DFT results

When Sr2InN (Pm, monoclinic) is calculated with r²SCAN+rVV10, the magnetic moment is 0.22 μB/formula unit.
We ran r2SCAN meta-GGA on dipotassium tetrafluorozincate (Fd-3m, cubic) and found that its magnetic moment is 0.00 μB/formula unit.
We ran HSE06 hybrid DFT on CsRbNiCl5 (Imm2, orthorhombic) (remark: another spin order may be lower) and found that its magnetic moment is 1.00 μB/formula unit.
When SrNiGe2 (Cmcm) is calculated with r2SCAN meta-GGA, the magnetic moment is 0.00 μB/formula unit.
When Cu6V2SeS7 (R3m, rhombohedral) is calculated with r²SCAN+rVV10, the magnetic moment is 0.00 μB/formula unit.
When VOF (Fdd2) is calculated with r²SCAN+U, the magnetic moment is 0.00 μB/formula unit.
When YCo2P2 (P4/nmm, tetragonal) is calculated with HSE06 hybrid DFT, the magnetic moment is 0.96 μB/formula unit.
We ran r2SCAN meta-GGA on Pb3CrO6 (Cmc2_1, orthorhombic) and found that its magnetic moment is 0.00 μB/formula unit.